Simulation summary

KLiCdO2 (space group P3m1) by MACE-MPA-0 (machine-learned potential) -> V/N 15 A^3/atom